Calculated properties

1. tetragonal InHfSc6 [P4/mmm]: DFT (r2SCAN) distance to the convex hull 69 meV atom⁻¹, crystal binding energy relative to isolated atoms 4.24 eV atom⁻¹, N(EF) 0.91 per eV per atom, band-structure Sommerfeld coefficient γ_band 17.12 mJ/(mol K²), volumetric mass density 4.96 g/cm^3, ΔHf (incl. SOC) -0.125 eV atom⁻¹
2. tetragonal Co2Ti3 [P4/mmm]: DFT (r2SCAN) distance to the convex hull 16 meV atom⁻¹, crystal binding energy relative to isolated atoms 5.01 eV atom⁻¹, N(EF) 0.71 per eV per atom, band-structure Sommerfeld coefficient γ_band 8.40 mJ/(mol K²), volumetric mass density 6.17 g/cm^3
3. monoclinic FeLi3P8O24 [C2]: r2SCAN+U distance to the convex hull 71 meV atom⁻¹, N(EF) 0.27 per eV per atom, band-structure Sommerfeld coefficient γ_band 22.7 mJ/(mol K²), volumetric mass density 2.80 g/cm^3
4. orthorhombic AuIrLa3 [Pnma]: DFT (r2SCAN) distance to the convex hull 8 meV atom⁻¹, crystal binding energy relative to isolated atoms 5.24 eV atom⁻¹, N(EF) 0.97 per eV per atom, band-structure Sommerfeld coefficient γ_band 11.45 mJ/(mol K²), volumetric mass density 9.02 g/cm^3, ΔHf (incl. SOC) -0.768 eV atom⁻¹
5. tetragonal Rh3YAs [I4mm]: DFT (r2SCAN) distance to the convex hull 39 meV atom⁻¹, crystal binding energy relative to isolated atoms 5.44 eV atom⁻¹, N(EF) 0.46 per eV per atom, band-structure Sommerfeld coefficient γ_band 5.45 mJ/(mol K²), volumetric mass density 9.11 g/cm^3
6. trigonal Al2Pd2Mg [P-3m1]: DFT (r2SCAN) distance to the convex hull 61 meV atom⁻¹, crystal binding energy relative to isolated atoms 4.13 eV atom⁻¹, N(EF) 0.35 per eV per atom, band-structure Sommerfeld coefficient γ_band 4.10 mJ/(mol K²), volumetric mass density 5.80 g/cm^3
7. orthorhombic Mn2AcSr3O8 [Amm2]: r2SCAN+U distance to the convex hull 0.0 meV atom⁻¹, N(EF) 0.05 per eV per atom, band-structure Sommerfeld coefficient γ_band 1.5 mJ/(mol K²), volumetric mass density 6.38 g/cm^3, ΔHf (incl. SOC) -2.905 eV atom⁻¹
8. tetragonal RhFeSc2 [P4/mmm]: DFT (r2SCAN) distance to the convex hull 123 meV atom⁻¹, crystal binding energy relative to isolated atoms 5.02 eV atom⁻¹, N(EF) 0.85 per eV per atom, band-structure Sommerfeld coefficient γ_band 8.00 mJ/(mol K²), volumetric mass density 6.17 g/cm^3
9. Pt5InBi [P4/mmm]: DFT (r2SCAN) distance to the convex hull 56 meV atom⁻¹, crystal binding energy relative to isolated atoms 5.00 eV atom⁻¹, N(EF) 0.32 per eV per atom, band-structure Sommerfeld coefficient γ_band 5.25 mJ/(mol K²), volumetric mass density 16.94 g/cm^3, ΔHf (incl. SOC) -0.200 eV atom⁻¹
10. cubic InAgZrSc [F-43m]: DFT (r2SCAN) distance to the convex hull 85 meV atom⁻¹, crystal binding energy relative to isolated atoms 4.04 eV atom⁻¹, N(EF) 0.44 per eV per atom, band-structure Sommerfeld coefficient γ_band 4.20 mJ/(mol K²), volumetric mass density 7.00 g/cm^3
11. monoclinic Sn2In2Pt3 [C2/m]: DFT (r2SCAN) distance to the convex hull 91 meV atom⁻¹, crystal binding energy relative to isolated atoms 4.57 eV atom⁻¹, N(EF) 0.34 per eV per atom, band-structure Sommerfeld coefficient γ_band 5.53 mJ/(mol K²), volumetric mass density 12.03 g/cm^3, ΔHf (incl. SOC) -0.488 eV atom⁻¹
12. rhombohedral Mn2K3O8 [R-3m]: DFT (r2SCAN) distance to the convex hull 0.0 meV atom⁻¹, crystal binding energy relative to isolated atoms 4.17 eV atom⁻¹, N(EF) 0.49 per eV per atom, band-structure Sommerfeld coefficient γ_band 15.1 mJ/(mol K²), volumetric mass density 2.95 g/cm^3
13. tetragonal RhCoYGe2 [I-4m2]: DFT (r2SCAN) distance to the convex hull 20 meV atom⁻¹, crystal binding energy relative to isolated atoms 5.15 eV atom⁻¹, N(EF) 0.49 per eV per atom, band-structure Sommerfeld coefficient γ_band 5.75 mJ/(mol K²), volumetric mass density 7.82 g/cm^3
14. monoclinic Al3Mg3Sc2 [Pm]: DFT (r2SCAN) distance to the convex hull 77 meV atom⁻¹, crystal binding energy relative to isolated atoms 3.24 eV atom⁻¹, N(EF) 0.51 per eV per atom, band-structure Sommerfeld coefficient γ_band 9.68 mJ/(mol K²), volumetric mass density 2.59 g/cm^3
15. tetragonal BiGa4Au3Ca2 [P-4m2]: DFT (r2SCAN) distance to the convex hull 82 meV atom⁻¹, crystal binding energy relative to isolated atoms 3.30 eV atom⁻¹, N(EF) 0.31 per eV per atom, band-structure Sommerfeld coefficient γ_band 7.3 mJ/(mol K²), volumetric mass density 8.84 g/cm^3, ΔHf (incl. SOC) -0.497 eV atom⁻¹
16. orthorhombic Fe10ZrY [Pmmm]: DFT (r2SCAN) distance to the convex hull 59 meV atom⁻¹, crystal binding energy relative to isolated atoms 4.71 eV atom⁻¹, N(EF) 0.57 per eV per atom, band-structure Sommerfeld coefficient γ_band 16.1 mJ/(mol K²), volumetric mass density 7.10 g/cm^3
17. orthorhombic Ga3PtZr2 [Fmmm]: DFT (r2SCAN) distance to the convex hull 87 meV atom⁻¹, crystal binding energy relative to isolated atoms 5.04 eV atom⁻¹, N(EF) 0.39 per eV per atom, band-structure Sommerfeld coefficient γ_band 5.58 mJ/(mol K²), volumetric mass density 9.29 g/cm^3, ΔHf (incl. SOC) -0.771 eV atom⁻¹
18. tetragonal Ga4Zn3AgLa2 [P-4m2]: DFT (r2SCAN) distance to the convex hull 28 meV atom⁻¹, crystal binding energy relative to isolated atoms 3.19 eV atom⁻¹, N(EF) 0.34 per eV per atom, band-structure Sommerfeld coefficient γ_band 8.0 mJ/(mol K²), volumetric mass density 7.18 g/cm^3
19. hexagonal UFrSe2 [P63/mmc]: r2SCAN+rVV10 distance to the convex hull 0.0 meV atom⁻¹, N(EF) 0.10 per eV per atom, band-structure Sommerfeld coefficient γ_band 1.00 mJ/(mol K²), volumetric mass density 7.46 g/cm^3, ΔHf (incl. SOC) -1.557 eV atom⁻¹
20. orthorhombic Ti3AsN [Cmcm]: DFT (r2SCAN) distance to the convex hull 0.0 meV atom⁻¹, crystal binding energy relative to isolated atoms 5.74 eV atom⁻¹, N(EF) 0.44 per eV per atom, band-structure Sommerfeld coefficient γ_band 5.20 mJ/(mol K²), volumetric mass density 5.83 g/cm^3
21. orthorhombic CoLa3Sb [Pnma]: r2SCAN+rVV10 distance to the convex hull 11 meV atom⁻¹, crystal binding energy relative to isolated atoms 4.77 eV atom⁻¹, N(EF) 0.51 per eV per atom, band-structure Sommerfeld coefficient γ_band 6.00 mJ/(mol K²), volumetric mass density 6.79 g/cm^3, ΔHf (incl. SOC) -0.671 eV atom⁻¹
22. monoclinic Zn3Pt2Sr4 [C2/m]: DFT (r2SCAN) distance to the convex hull 60 meV atom⁻¹, crystal binding energy relative to isolated atoms 3.09 eV atom⁻¹, N(EF) 0.54 per eV per atom, band-structure Sommerfeld coefficient γ_band 11.34 mJ/(mol K²), volumetric mass density 6.34 g/cm^3, ΔHf (incl. SOC) -0.520 eV atom⁻¹
23. V4CrRu [Cmmm]: DFT (r2SCAN) distance to the convex hull 18 meV atom⁻¹, crystal binding energy relative to isolated atoms 4.98 eV atom⁻¹, N(EF) 0.44 per eV per atom, band-structure Sommerfeld coefficient γ_band 6.30 mJ/(mol K²), volumetric mass density 7.68 g/cm^3
24. hexagonal IrNiZr [P63/mmc]: DFT (r2SCAN) distance to the convex hull 0.0 meV atom⁻¹, crystal binding energy relative to isolated atoms 6.53 eV atom⁻¹, N(EF) 0.53 per eV per atom, band-structure Sommerfeld coefficient γ_band 3.75 mJ/(mol K²), volumetric mass density 12.66 g/cm^3, ΔHf (incl. SOC) -0.704 eV atom⁻¹
25. cubic GaRuMnMg [F-43m]: DFT (r2SCAN) distance to the convex hull 40 meV atom⁻¹, crystal binding energy relative to isolated atoms 3.74 eV atom⁻¹, N(EF) 0.28 per eV per atom, band-structure Sommerfeld coefficient γ_band 2.64 mJ/(mol K²), volumetric mass density 7.18 g/cm^3
26. tetragonal Au5Sb4 [I4/m]: r2SCAN+rVV10 distance to the convex hull 113 meV atom⁻¹, crystal binding energy relative to isolated atoms 3.28 eV atom⁻¹, N(EF) 0.47 per eV per atom, band-structure Sommerfeld coefficient γ_band 9.99 mJ/(mol K²), volumetric mass density 11.24 g/cm^3, ΔHf (incl. SOC) 0.088 eV atom⁻¹
27. orthorhombic Cm3PS2 [Immm]: DFT (r2SCAN) distance to the convex hull 0.0 meV atom⁻¹, crystal binding energy relative to isolated atoms 5.48 eV atom⁻¹, N(EF) 0.43 per eV per atom, band-structure Sommerfeld coefficient γ_band 1.23 ×10⁻⁴ k_B/K per atom, volumetric mass density 10.07 g/cm^3, total moment μ_tot 0.00 μB per formula unit
28. cubic ZnCuMg6Ba2 [Fm-3m]: DFT (r2SCAN) distance to the convex hull 92 meV atom⁻¹, crystal binding energy relative to isolated atoms 2.01 eV atom⁻¹, N(EF) 0.32 per eV per atom, band-structure Sommerfeld coefficient γ_band 7.5 mJ/(mol K²), volumetric mass density 3.28 g/cm^3
29. tetragonal VTa4Si3 [I4/mcm]: DFT (r2SCAN) distance to the convex hull 43 meV atom⁻¹, crystal binding energy relative to isolated atoms 6.96 eV atom⁻¹, N(EF) 0.42 per eV per atom, band-structure Sommerfeld coefficient γ_band 7.92 mJ/(mol K²), volumetric mass density 11.78 g/cm^3, ΔHf (incl. SOC) -0.655 eV atom⁻¹
30. CrTi3Te6 [R-3]: DFT (r2SCAN) distance to the convex hull 12 meV atom⁻¹, crystal binding energy relative to isolated atoms 3.87 eV atom⁻¹, N(EF) 0.57 per eV per atom, band-structure Sommerfeld coefficient γ_band 13.5 mJ/(mol K²), volumetric mass density 6.09 g/cm^3, ΔHf (incl. SOC) -0.752 eV atom⁻¹
31. Ca3Pa2PuN6 [C2/m]: DFT (r2SCAN) distance to the convex hull 56 meV atom⁻¹, crystal binding energy relative to isolated atoms 5.87 eV atom⁻¹, N(EF) 0.41 per eV per atom, band-structure Sommerfeld coefficient γ_band 11.6 mJ/(mol K²), volumetric mass density 8.14 g/cm^3, ΔHf (incl. SOC) -1.641 eV atom⁻¹
32. CaNi6In6 [Immm]: DFT (r2SCAN) distance to the convex hull 45 meV atom⁻¹, crystal binding energy relative to isolated atoms 3.64 eV atom⁻¹, N(EF) 0.59 per eV per atom, band-structure Sommerfeld coefficient γ_band 18.1 mJ/(mol K²), volumetric mass density 8.42 g/cm^3